DFT results

With r²SCAN, we obtain for monoclinic NpBa2Cs3O6 (C2/m, monoclinic) a magnetic moment per atom of 0.17 μB/atom.
Calculations on BaCa2P2 (P-3m1) (at 600 K) with r2SCAN+rVV10 yield a lattice thermal conductivity along the a axis of 2.2 W/(m·K), a κ_L,b of 2.2 W/(m·K) and a κ_L along c of 1.7 W/(m·K).
With r2SCAN+rVV10, we obtain for trigonal ZrUAcS6 (P-31c, trigonal) a Bader volume averaged over Ac sites of 25.8 Å³, a Bader volume averaged over U sites of 18.2 Å³, a Bader volume averaged over Zr sites of 12.5 Å³ and a Bader volume averaged over S sites of 31.2 Å³.
Calculations on La4Ag2AuGa (R-3m) with r²SCAN yield a computed fundamental gap including spin–orbit effects of 0.00 eV.
Calculations on black phosphorus (Cmce, orthorhombic) (at 600 K) with r2SCAN+rVV10 yield a κ-weighted median phonon group velocity for transport along the most conductive direction of 3.5 km/s and a median lifetime of phonons carrying heat along the best-conducting direction of 9.4 ps.
Calculations on BaCaAs2 (P-6m2) (at 600 K) with r2SCAN+rVV10 yield a median mean free path Λ of thermal energy carriers of 16 nm, a median heat-carrier speed of 2.1 km/s and a median relaxation time of heat-carrying phonons of 6.8 ps.
With r²SCAN, we obtain for O 1s core-level photoemission in keatite (silica) (P43212, tetragonal) (reference: IrO2, in space group 136) an E_B measured from E_VBM of 529.56 eV, a core-electron binding energy shift (ΔCEBE) of -0.44 eV, an initial-state shift of -3.93 eV and a core-hole screening contribution to the binding energy shift of 3.49 eV.
With r2SCAN with spin–orbit coupling, we obtain for rhombohedral AlCdSbSe (R3m, rhombohedral) (remark: The undoped crystal's own electrons and holes change the coefficient by 10 μV/K or more up to 10¹⁸ per cm³ at 900 K, and the second set's often at heavier doping and lower temperature too. Those values hang on the gap, and on giving electrons and holes the same relaxation time. r2SCAN usually makes a gap too narrow. HSE06 gives these bands a gap of 1.06 eV) an intrinsic conductivity normalised by the relaxation time τ at 600 K of 0.0018 ×10¹⁸ per Ω m s and an intrinsic conductivity normalised by the relaxation time τ at 900 K of 0.036 ×10¹⁸ per Ω m s.